Computed values

AgF (space group F-43m) was studied in r2SCAN, where its magnetic moment equals 0.00 μB/formula unit.
trigonal BiGaTeO6 (space group P-31c, trigonal) was studied in r2SCAN, where its magnetic moment equals 0.00 μB/formula unit.